| Crystal | Symmetry | System | Functional | Remark | Result |
|---|---|---|---|---|---|
| CoNi3In2 | Cm | - | PBEsol+DMFT | - | long-time d-shell moment in the paramagnet (maximum over sites) 0.891 μ_B; instantaneous d-shell moment (maximum over sites) 1.573 μ_B; quasiparticle mass renormalization 2.138 |
| V5S8 | C2/m | (100) biaxial strain, ε = +0.5% | PBEsol+DMFT | - | long-time d-shell moment in the paramagnet (maximum over sites) 2.099 μ_B; instantaneous d-shell moment (maximum over sites) 2.485 μ_B; quasiparticle mass renormalization 2.392 |
| La2NiCuGe2 | P-6m2 | - | PBEsol+DMFT | - | long-time d-shell moment in the paramagnet (maximum over sites) 0.071 μ_B; instantaneous d-shell moment (maximum over sites) 1.021 μ_B; quasiparticle mass renormalization 1.113 |
| Lu2MoWN6 | R3 | - | PBEsol+DMFT | - | long-time d-shell moment in the paramagnet (maximum over sites) 0.000 μ_B; instantaneous d-shell moment (maximum over sites) 1.646 μ_B |
| Co3PdNi2 | P2/m | - | PBEsol+DMFT | - | long-time d-shell moment in the paramagnet (maximum over sites) 1.405 μ_B; instantaneous d-shell moment (maximum over sites) 1.804 μ_B; quasiparticle mass renormalization 3.346 |
| Ba2CaRuO6 | I4/m | - | PBEsol+DMFT | not the ground state | long-time d-shell moment in the paramagnet (maximum over sites) 1.376 μ_B; instantaneous d-shell moment (maximum over sites) 2.071 μ_B; quasiparticle mass renormalization 2.143 |
| TiTaCo3Cu | R3m | - | PBEsol+DMFT | - | long-time d-shell moment in the paramagnet (maximum over sites) 0.242 μ_B; instantaneous d-shell moment (maximum over sites) 1.629 μ_B; quasiparticle mass renormalization 1.378 |
| ZrV4W | F-43m | - | PBEsol+DMFT | - | long-time d-shell moment in the paramagnet (maximum over sites) 0.240 μ_B; instantaneous d-shell moment (maximum over sites) 1.884 μ_B; quasiparticle mass renormalization 1.200 |
| Cr3Te4 | R-3 | on the lattice of Cr3Se4 | PBEsol+DMFT | - | long-time d-shell moment in the paramagnet (maximum over sites) 0.181 μ_B; instantaneous d-shell moment (maximum over sites) 1.919 μ_B; quasiparticle mass renormalization 1.202 |
| PrVOSe2 | C2/m | -1.5% biaxial strain in the (001) plane, other dimensions held | PBEsol+DMFT | - | long-time d-shell moment in the paramagnet (maximum over sites) 2.113 μ_B; instantaneous d-shell moment (maximum over sites) 2.506 μ_B |
| Co2Al2Si | P-3m1 | -2% uniaxial strain parallel to [0001] | PBEsol+DMFT | - | long-time d-shell moment in the paramagnet (maximum over sites) 0.108 μ_B; instantaneous d-shell moment (maximum over sites) 1.309 μ_B; quasiparticle mass renormalization 1.263 |
| TcPt3O6 | Cmmm | +3% (010) biaxial strain, out-of-plane dimension fixed | PBEsol+DMFT | - | long-time d-shell moment in the paramagnet (maximum over sites) 0.046 μ_B; instantaneous d-shell moment (maximum over sites) 1.123 μ_B; quasiparticle mass renormalization 1.019 |
| infinite-layer GdNiO2 | - | - | PBEsol+DMFT | - | long-time d-shell moment in the paramagnet (maximum over sites) 0.733 μ_B; instantaneous d-shell moment (maximum over sites) 1.077 μ_B |
| VMo2N3 | R32 | - | PBEsol+DMFT | - | long-time d-shell moment in the paramagnet (maximum over sites) 0.183 μ_B; instantaneous d-shell moment (maximum over sites) 1.709 μ_B; quasiparticle mass renormalization 1.181 |
| La4CoPdN4 | Cmmm | - | PBEsol+DMFT | - | long-time d-shell moment in the paramagnet (maximum over sites) 1.905 μ_B; instantaneous d-shell moment (maximum over sites) 2.189 μ_B |
| ZrTiZnGa | I-4m2 | (001) biaxial strain, ε = -3.6% | PBEsol+DMFT | - | long-time d-shell moment in the paramagnet (maximum over sites) 0.288 μ_B; instantaneous d-shell moment (maximum over sites) 1.674 μ_B; quasiparticle mass renormalization 1.170 |
| NiNbO4 | C2/m | (001) face, 6.1 Å slab | PBEsol+DMFT | - | long-time d-shell moment in the paramagnet (maximum over sites) 1.087 μ_B; instantaneous d-shell moment (maximum over sites) 1.443 μ_B; quasiparticle mass renormalization 2.284 |
| Ni3Cd | Pmm2 | - | PBEsol+DMFT | - | long-time d-shell moment in the paramagnet (maximum over sites) 0.299 μ_B; instantaneous d-shell moment (maximum over sites) 1.021 μ_B; quasiparticle mass renormalization 2.225 |
| Mn5Ir4 | I4/mmm | - | PBEsol+DMFT | not the ground state | long-time d-shell moment in the paramagnet (maximum over sites) 2.133 μ_B; instantaneous d-shell moment (maximum over sites) 2.830 μ_B |
| VTlF2 | - | (11-20) film, about 10 Å thick (on the ordered crystal's own axes), with Ga for the outermost Tl | PBEsol+DMFT | - | long-time d-shell moment in the paramagnet (maximum over sites) 2.986 μ_B; instantaneous d-shell moment (maximum over sites) 3.016 μ_B |
| Fe2Co2Al3Si | P4/mmm | -1% uniaxial strain parallel to [001] | PBEsol+DMFT | - | long-time d-shell moment in the paramagnet (maximum over sites) 0.417 μ_B; instantaneous d-shell moment (maximum over sites) 1.651 μ_B; quasiparticle mass renormalization 1.528 |
| AgMnTiSe4 | C2/m | lattice fixed to that of AgMnTiS4 | PBEsol+DMFT | - | long-time d-shell moment in the paramagnet (maximum over sites) 2.697 μ_B; instantaneous d-shell moment (maximum over sites) 3.018 μ_B |
| TiSe | P-6m2 | lattice fixed to that of ZrSe | PBEsol+DMFT | - | long-time d-shell moment in the paramagnet (maximum over sites) 0.145 μ_B; instantaneous d-shell moment (maximum over sites) 1.646 μ_B; quasiparticle mass renormalization 1.316 |
| K2NiCl4 | I4/mmm | (100) face, 11.8 Å slab | PBEsol+DMFT | - | long-time d-shell moment in the paramagnet (maximum over sites) 1.893 μ_B; instantaneous d-shell moment (maximum over sites) 1.921 μ_B |